InGa₃N₃As (No. 8) by DFT (PBEsol) => volume of the unit cell (16 atoms) 234.3 Å³
tetrafluorobenzene (No. 14) by r2SCAN+D4 => unit cell volume (Z = 4) 539.0 Å³
fcc Y (Fm-3m) by DFT (PBEsol) => cell volume 122.9 Å³, number of atoms in the cell 4
SbAsN₂O₂ (No. 1) by DFT (PBEsol) => cell volume V (Z = 1) 104.3 Å³, volume per atom 17.39 Å³
Ca₂PbS₃ (No. 164) by DFT (PBEsol) => unit cell volume (6 atoms) 141.7 Å³
Rb₂Pb₂O₅ (No. 12) by r2SCAN+rVV10 => conventional cell volume (Z = 2) 309.4 Å³
Ni₄ZnN (No. 15) by DFT (r2SCAN) => volume of the conventional unit cell (24 atoms) 248.6 Å³
Ba2SnPbO6 (P4/mmm) by DFT (PBE) => volume of the unit cell 155.0 Å³, number of formula units Z 1, volume per atom 15.50 Å³
BeZrN₂ (No. 156) by DFT (r2SCAN) => unit cell volume (Z = 1) 42.56 Å³
K₂MnF₂Cl₄ (No. 139) by DFT (PBEsol) => unit cell volume (Z = 2) 403.0 Å³
SrCaF₄ (No. 166) by DFT (PBE) => cell volume (hexagonal axes) 273.6 Å³, number of formula units Z 3, volume per atom 15.20 Å³
delafossite PtCoO₂ by DFT (PBEsol) => cell volume (hexagonal axes) 121.0 Å³, number of atoms in the cell 12
Ga2TeSe (P-3m1) by HSE06+D3 => unit-cell volume 447.6 Å³, number of formula units Z 4
IrWO5 (Pnma) by r2SCAN+rVV10 => volume of the unit cell (Z = 4) 403.5 Å³
face-centered cubic elemental mercury by DFT (PBE) (remark: doubtful) => unit-cell volume 124.2 Å³, number of atoms in the cell 4, volume per atom 31.05 Å³
Al₂CTe (No. 122) by r2SCAN+D3(BJ) => cell volume 295.1 Å³, number of formula units Z 4
Ti₂Si₃ (No. 69) by DFT (r2SCAN) => conventional cell volume (40 atoms) 585.6 Å³, volume per atom 14.64 Å³
Y₂Sn (No. 129) by DFT (r2SCAN) => cell volume 175.1 Å³, number of formula units Z 2
Zr₁₀AlGaSb₆ (No. 162) by DFT (r2SCAN) => conventional cell volume (18 atoms) 381.4 Å³
YSn (No. 63) by hybrid DFT (HSE06) => unit cell volume 218.9 Å³, number of atoms in the cell 8
Pb₂Sn₂S₃Se (No. 160) by DFT (PBEsol) => volume of the unit cell (hexagonal axes) 605.9 Å³, number of atoms in the cell 24, volume per atom 25.25 Å³
Ba4Pt2Ag5 (P2/m) by DFT (r2SCAN) => unit cell volume (11 atoms) 323.7 Å³
SrBa₃Au₄ (No. 156) by HISS => unit cell volume 326.9 Å³, number of formula units Z 1
SmTiGe (No. 139) by DFT (r2SCAN) => volume of the conventional unit cell (12 atoms) 264.7 Å³, volume per atom 22.06 Å³
BaTaO₃ (No. 194) by PET-MAD-S 1.6 (machine-learned potential) => volume of the unit cell (20 atoms) 289.9 Å³
Ba4InO (I41/a) by DFT (r2SCAN) => unit cell volume 1067 Å³, number of atoms in the cell 24
NbCo3 (P63mc) by LAK => volume of the unit cell (Z = 6) 324.7 Å³
CsKHgCl₄ (No. 40) by r2SCAN+rVV10 => unit cell volume 960.4 Å³, number of atoms in the cell 28
KZrTe₂ (No. 160) by DFT (PBEsol) => unit-cell volume (hexagonal axes) 361.8 Å³, number of atoms in the cell 12
K₄OBr₂ (No. 139) by vdW-DF-cx => unit cell volume 435.3 Å³, number of formula units Z 2
BaLaRh₄ (No. 216) by DFT (r2SCAN) => cell volume (24 atoms) 463.9 Å³
C2H6O6Sr (P212121) by r2SCAN+rVV10 => unit cell volume (60 atoms) 607.2 Å³